DFT results

Formula; Space group; Theory; CIE 1976 lightness; CIELAB red-green coordinate a*; Color parameter b*; CIE 1976 a,b chroma
hexagonal Nb₂Fe₃Ru; P6₃/mmc; DFT (r2SCAN); 82; 1; 3; 3